DFT results

## HfS2/WS2 van der Waals heterostructure
r²SCAN+rVV10 with HSE06 band edges results
electron barrier from the lower sheet into the upper: -1.06 eV